Simulation summary

We ran HSE06 on electrons in PrP5 in P21/m and found that its Seebeck coefficient S at room temperature and doping concentration 1e+18 cm⁻³ is -410 μV/K, its Seebeck coefficient S at room temperature and doping concentration 1e+19 cm⁻³ is -217 μV/K and its Seebeck coefficient S at room temperature and doping concentration 1e+20 cm⁻³ is -66 μV/K. When electrons in strontium hexafluorozirconate in #67 is calculated with HSE06 + spin-orbit coupling (remark: The electrons are so heavy that they may hop rather than move in bands, which the calculation assumes), the Seebeck coefficient S at room temperature and doping concentration 1e+18 cm⁻³ is -765 μV/K, the Seebeck coefficient S at room temperature and doping concentration 1e+19 cm⁻³ is -566 μV/K, the Seebeck coefficient S at room temperature and doping concentration 1e+20 cm⁻³ is -368 μV/K and the Seebeck coefficient S at room temperature and doping concentration 1e+21 cm⁻³ is -171 μV/K. We ran HSE06 on holes in SmCuPb in P63mc and found that its Seebeck coefficient S at room temperature and doping concentration 1e+18 cm⁻³ is -13 μV/K, its Seebeck coefficient S at room temperature and doping concentration 1e+19 cm⁻³ is -13 μV/K, its Seebeck coefficient S at room temperature and doping concentration 1e+20 cm⁻³ is -12 μV/K and its Seebeck coefficient S at room temperature and doping concentration 1e+21 cm⁻³ is 1 μV/K. We ran HSE06 + spin-orbit coupling on electrons in Sb2Se3 in P21/m and found that its Seebeck coefficient S at room temperature and doping concentration 1e+18 cm⁻³ is -288 μV/K, its Seebeck coefficient S at room temperature and doping concentration 1e+19 cm⁻³ is -119 μV/K, its Seebeck coefficient S at room temperature and doping concentration 1e+20 cm⁻³ is -61 μV/K and its Seebeck coefficient S at room temperature and doping concentration 1e+21 cm⁻³ is -32 μV/K. We ran r²SCAN + spin-orbit coupling on electrons in β-tin difluoride in #19 and found that its Seebeck coefficient S at room temperature and doping concentration 1e+18 cm⁻³ is -560 μV/K, its Seebeck coefficient S at room temperature and doping concentration 1e+19 cm⁻³ is -364 μV/K, its Seebeck coefficient S at room temperature and doping concentration 1e+20 cm⁻³ is -183 μV/K and its Seebeck coefficient S at room temperature and doping concentration 1e+21 cm⁻³ is -64 μV/K. We ran HSE06 + spin-orbit coupling on holes in CaGe<sub>3</sub>S<sub>4</sub> in #63 and found that its Seebeck coefficient S at room temperature and doping concentration 1e+18 cm⁻³ is 320 μV/K, its Seebeck coefficient S at room temperature and doping concentration 1e+19 cm⁻³ is 137 μV/K and its Seebeck coefficient S at room temperature and doping concentration 1e+20 cm⁻³ is 35 μV/K. When electrons in CoAsO<sub>4</sub> in #109 is calculated with r²SCAN+U + spin-orbit coupling, the Seebeck coefficient S at room temperature and doping concentration 1e+18 cm⁻³ is -528 μV/K, the Seebeck coefficient S at room temperature and doping concentration 1e+19 cm⁻³ is -338 μV/K, the Seebeck coefficient S at room temperature and doping concentration 1e+20 cm⁻³ is -184 μV/K and the Seebeck coefficient S at room temperature and doping concentration 1e+21 cm⁻³ is -98 μV/K. When electrons in α-MoO3 in Pnma is calculated with HSE06 + spin-orbit coupling, the Seebeck coefficient S at room temperature and doping concentration 1e+18 cm⁻³ is -600 μV/K, the Seebeck coefficient S at room temperature and doping concentration 1e+19 cm⁻³ is -402 μV/K, the Seebeck coefficient S at room temperature and doping concentration 1e+20 cm⁻³ is -212 μV/K and the Seebeck coefficient S at room temperature and doping concentration 1e+21 cm⁻³ is -60 μV/K. When holes in TaRhO<sub>4</sub> in #109 is calculated with HSE06 + spin-orbit coupling, the Seebeck coefficient S at room temperature and doping concentration 1e+18 cm⁻³ is 607 μV/K, the Seebeck coefficient S at room temperature and doping concentration 1e+19 cm⁻³ is 409 μV/K, the Seebeck coefficient S at room temperature and doping concentration 1e+20 cm⁻³ is 218 μV/K and the Seebeck coefficient S at room temperature and doping concentration 1e+21 cm⁻³ is 71 μV/K. When electrons in CsN<sub>2</sub>H<sub>5</sub> in #62 is calculated with r²SCAN + spin-orbit coupling, the Seebeck coefficient S at room temperature and doping concentration 1e+18 cm⁻³ is -382 μV/K, the Seebeck coefficient S at room temperature and doping concentration 1e+19 cm⁻³ is -193 μV/K and the Seebeck coefficient S at room temperature and doping concentration 1e+20 cm⁻³ is -58 μV/K. We ran r²SCAN + spin-orbit coupling on electrons in WMgYNaO<sub>6</sub> in #4 (remark: The electrons are so heavy that they may hop rather than move in bands, which the calculation assumes) and found that its Seebeck coefficient S at room temperature and doping concentration 1e+18 cm⁻³ is -698 μV/K, its Seebeck coefficient S at room temperature and doping concentration 1e+19 cm⁻³ is -500 μV/K, its Seebeck coefficient S at room temperature and doping concentration 1e+20 cm⁻³ is -308 μV/K and its Seebeck coefficient S at room temperature and doping concentration 1e+21 cm⁻³ is -145 μV/K. When electrons in PdBiSbO<sub>6</sub> in #163 is calculated with HSE06 + spin-orbit coupling, the Seebeck coefficient S at room temperature and doping concentration 1e+18 cm⁻³ is -699 μV/K, the Seebeck coefficient S at room temperature and doping concentration 1e+19 cm⁻³ is -501 μV/K, the Seebeck coefficient S at room temperature and doping concentration 1e+20 cm⁻³ is -302 μV/K and the Seebeck coefficient S at room temperature and doping concentration 1e+21 cm⁻³ is -104 μV/K.